Computed values

r2SCAN meta-GGA predicts that Ti3Sr2O8 (#12) (remark: has imaginary modes) has a most imaginary phonon frequency of -30 cm-1, a highest phonon frequency of 743 cm-1 and a highest longitudinal phonon frequency at gamma of 743 cm-1.
When YbF3 (Pnma) is measured, the refractive index is 1.48 (at 2200 nm). r²SCAN shifted to the HSE06 gap predicts that β-YF3-type YbF3 has a refractive index at 589 nm (along a) of 1.55, a refractive index at 589 nm (along b) of 1.52 and a refractive index at 589 nm (along c) of 1.51.
r2SCAN meta-GGA gives a dilute Ni solute in Mo3Co2N (P4132) (remark: it replaces Co; with a chemical potential of 0.0 eV for the replaced atom) a heat of solution from its element of -0.38 eV.
r²SCAN+rVV10 predicts that In2FeTe3Se (#1) has an energy above hull of 51 meV/atom, a cohesive energy of 3.28 eV/atom, a density of 5.57 g/cm³ and a formation energy with spin-orbit coupling of -0.354 eV/atom.
DD-r²SCANH with spin-orbit coupling predicts that ZnAl2SiN4 (P-42m) has an excess of the least direct gap over the band gap by DD-r2SCANH of 0.00 eV.
r2SCAN meta-GGA predicts that Zn2CuPd3 (#123) has a mean Bader basin volume (Pd) of 16.3 Å³, a mean Bader basin volume (Cu) of 11.2 Å³ and a mean Bader basin volume (Zn) of 11.0 Å³.
r²SCAN + SOC gives HfPtSi (Pnma) (remark: The undoped crystal's own electrons and holes change the coefficient by 10 μV/K or more up to 10²⁰ per cm³ at 300 K, up to 10²¹ at 600 K and up to 10²¹ at 900 K, and the second set's often at heavier doping and lower temperature too. Those values, of which some even have their sign reversed, hang on the overlap, and on giving electrons and holes the same relaxation time. HSE06 gives these bands no gap) a undoped carriers of each sign (300 K) of 1.1e+20 per cm³, a undoped carriers of each sign (600 K) of 1.9e+20 per cm³ and a undoped carriers of each sign (900 K) of 3.2e+20 per cm³.
r²SCAN+rVV10 gives InY2P (#166) a band centre from the Fermi level (filled shells, P 3p) of -2.89 eV.
r2SCAN meta-GGA predicts that Sr4LaIn5 (P4/mmm) has a width of hyperbolic range of 0.00 eV and a mean interband ε2 from 800 to 2500 nm of 24.
r2SCAN meta-GGA gives Ga4Cu2Mg (#12) a mean Bader basin volume (Mg) of 6.7 Å³, a mean Bader basin volume (Cu) of 14.3 Å³ and a mean Bader basin volume (Ga) of 18.9 Å³.
r2SCAN meta-GGA predicts that MgTiF6 (R-3) has an electron mass (in the ab plane) of 31 m_e and an electron mass (along c) of 23 m_e.
r2SCAN meta-GGA gives RhNa2P2 (#127) a resistivity times mean free path along worst axis of 51.0 ×10⁻¹⁶ Ω m².
rSCAN gives SnPbAl2Rb2 (#99) (remark: doubtful) a density of states within about 0.2 eV of the Fermi level of 0.165 states/eV per atom.
HSE06 hybrid DFT predicts that AlLi2H5 (#123) has a mean electron effective mass of 0.64 m_e.
rVV10 predicts that 1T-TiSe2 (+3.6% uniaxial deformation along [11-20]) has a lowest optical phonon at the zone centre (negative if imaginary) of 106.2 cm⁻¹.
r2SCAN meta-GGA predicts that MnTlSeF2 (#123) has an interband ε2 (0.5 eV) of 0.26, an interband ε2 (0.75 eV) of 0.69, an interband ε2 (1 eV) of 1.1, an interband ε2 (1.25 eV) of 0.37, an interband ε2 (1.5 eV) of 0.24 and an interband ε2 (2 eV) of 5.2.
r²SCAN+D3(BJ) gives In4Sc4Y5 (#87) a volume of 26.9 Å³/atom.
r²SCAN+rVV10 predicts that Ba5P2O (Pnma) has a cohesive energy of 4.08 eV/atom and a density of 4.25 g/cm³.
r²SCAN + SOC predicts that Sc2Pd2O7 (#227) has a undoped Seebeck coefficient with scattering by density of states (900 K) of -948 μV/K.
r2SCAN meta-GGA predicts that β-Li3AsO4 has a volume of 10.4 Å³/atom.
r2SCAN meta-GGA predicts that La4PdAu3 (Pmm2) has an electrons per atom (filled shells, Au 5d) of 9.5 and a band centre from the Fermi level (filled shells, Au 5d) of -5.06 eV.
Experimentally, FeSb2 (Pnnm) has a formation enthalpy of -15.1 kJ/mol (298 K). r²SCAN+rVV10 gives FeSb2 (Pnnm) a formation energy of 0.06 eV/atom.
r2SCAN meta-GGA gives ScPd9Cu2 (P4/mmm) a states at the Fermi level per eV per atom of its element (Sc 3d) of 0.21, a states at the Fermi level per eV per atom of its element (Pd 4d) of 0.95 and a states at the Fermi level per eV per atom of its element (Cu 3d) of 0.14.
r2SCAN meta-GGA gives V2P (#58) (spin polarisation off) a volume of 12.8 Å³/atom.
r2SCAN meta-GGA gives AuPd2Rh (#166) an interband ε2 (3 eV) of 12 and an interband ε2 (5 eV) of 4.7.
r²SCAN+U+rVV10 gives Rb2MoCl6 (R-3m) a volume of 27.1 Å³/atom.
r²SCAN+rVV10 with HSE06 band edges gives Al on Mg's site in Ag2MgSiTe4 (I-42m) a unpaired electrons (charge +1) of 0.00 and a unpaired electrons (charge 0) of 1.
r²SCAN+rVV10 gives the M'-GdTaO4(001)/tetragonal AlGaAs2(112) [zincblende (110)] interface a work of separation of 1.08 J/m², a shortest distance across of 1.79 Å and an interface dipole of -0.91 eV.
r2SCAN meta-GGA gives Ta2Zn3O8 (#15) a lattice thermal conductivity in r2SCAN at 300 K in the best direction of 6.45 W/(m K).
HSE06 hybrid DFT gives MoMnTeO6 (#18) a sizes of the largest moments within atomic spheres (Mn) of 4.22 μB.
HSE06 hybrid DFT gives F-43m CdSe(100) on F-43m InP(100), fit 2 (remark: this method missed its lab check) a conduction offset (film less substrate) of -0.16 eV.
r²SCAN + SOC predicts that free carriers (electrons) in Lu2CaO4 (#63) has a Seebeck coefficient at 600 K (doping 1e+18 per cm³) of -555 μV/K, a Seebeck coefficient at 600 K (doping 1e+19 per cm³) of -358 μV/K, a Seebeck coefficient at 600 K (doping 1e+20 per cm³) of -172 μV/K and a Seebeck coefficient at 600 K (doping 1e+21 per cm³) of -48 μV/K.